r2SCAN+U gives SrCoP2O7 in P21/c an isochoric heat capacity C_V at T = 50 K of 32 J/(mol K), an isochoric heat capacity C_V at T = 100 K of 81 J/(mol K), an isochoric heat capacity C_V at T = 200 K of 144 J/(mol K), an isochoric heat capacity C_V at T = 298 K of 183 J/(mol K), an isochoric heat capacity C_V at T = 600 K of 238 J/(mol K) and an isochoric heat capacity C_V at T = 1000 K of 260 J/(mol K).